Task: estimate the GGA-PBE result for monoclinic barium strontium calcium fluoride (BaSrCa4F12) (No. 12).
Answer: unit cell volume (36 atoms) 558.1 Å³ and volume per atom 15.50 Å³

Q: What does GFN1-xTB (tight binding) give for rhombohedral B7P3As2Sb2 (No. 160)?
A: The unit cell volume (hexagonal axes) is 569.3 Å³ and the number of atoms in the cell is 42.

Q: What does HSE06 give for In4Sn4Bi3Sb (P-43m)?
A: The conventional cell volume (Z = 1) is 401.3 Å³.

Q: What does r²SCAN give for trigonal Pd3AsSe5 (No. 157)?
A: The unit cell volume (Z = 1) is 179.6 Å³ and the volume per atom is 19.96 Å³.

Q: What does GGA-PBEsol give for CaGa2P2O7 (R32)?
A: The conventional cell volume (hexagonal axes) is 529.1 Å³, the number of formula units Z is 3 and the volume per atom is 14.70 Å³.

Task: estimate the PET-MAD-S 1.6 (machine-learned potential) result for cubic Pd (No. 225).
Answer: volume of the conventional unit cell 59.56 Å³ and number of atoms in the cell 4

Q: What does GGA-PBEsol give for β-SbO2?
A: The cell volume is 306.9 Å³ and the number of atoms in the cell is 24.

Q: What does r²SCAN give for tetragonal Sr2Pd intermetallic (No. 140)?
A: The unit cell volume (Z = 4) is 403.6 Å³.

Q: What does PET-OMat-S (machine-learned potential) give for orthorhombic SnPb2Se2Te (No. 71)?
A: The volume of the unit cell (Z = 2) is 371.7 Å³.

Q: What does LAK give for 3C-SiC (F-43m)?
A: The conventional cell volume is 83.21 Å³ and the number of formula units Z is 4.

Task: estimate the LDA result for Ag2SbF8 (C2/m).
Answer: volume of the conventional unit cell (Z = 2) 295.4 Å³

Q: What does GGA-PBEsol give for orthorhombic indium gallium aluminum arsenide (InGa3Al2As6) (No. 25)?
A: The unit-cell volume (Z = 1) is 282.9 Å³ and the volume per atom is 23.58 Å³.